Computed values

B2 cobalt aluminide, +0.75% isotropic strain within the (111) plane by r2SCAN meta-GGA → in-plane ρ0 × λ (⊥ c) 19.38 10⁻¹⁶ Ω m², ρ0λ along c 19.44 10⁻¹⁶ Ω m², total energy per atom referenced to zero strain 1.807 meV atom⁻¹, average in-plane stress (σxx + σyy)/2 (tensile > 0) 3.396 GPa